DFT results

Zr2In3 (P4/m) | r2SCAN meta-GGA | principal component of the electric field gradient at the zirconium site: -4.92 ×10²¹ V/m² | EFG asymmetry (Zr): 0.83 | Zr quadrupolar coupling constant CQ (absolute value): 21.0 MHz | highest-frequency Zr NQR line: 5.70 MHz
Mg₂CrTaN₄ (P2/m), neutral V_Mg defect, site 1e at 0.5 0.5 0, Mg-rich | r2SCAN meta-GGA | formation energy without structural relaxation: 5.38 eV | change in total magnetic moment: 0.1 μB
Mg₃Pd₂PtZn₃ (P6̄2m) | r2SCAN meta-GGA | plasma frequency ωp: 5.87 eV | vF,rms: 7.79 ×10⁵ m/s | ρλ: 12.0 ×10⁻¹⁶ Ω m² | minimum plasma frequency: 5.48 eV | maximum Drude plasma frequency: 6.06 eV | ρλ product along the best axis: 11.8 ×10⁻¹⁶ Ω m²
K₃AsTeS₃ (Pnma) | HSE06 hybrid DFT | calculated bandgap energy: 2.72 eV
Ga₄In₃P₅As₂ (R3m), +3% biaxial strain in the (0001) plane | PET-MAD-S 1.6 (machine-learned potential) | atomic volume: 24.4 Å3/atom
TaNi₃Si₅ (Imm2) | DFT-LDA | DOS within ~0.2 eV of EF: 0.468 states/eV per atom
Ga₂AlSb₃ (Pmm2) | GGA-PBEsol | atomic volume: 28.7 Å3/atom
BaMgAsF (100) surface (P4/nmm), 10.9 Å film | SevenNet-l3i5+D3(BJ) (machine-learned potential) | surface energy per unit area: 0.84 J/m2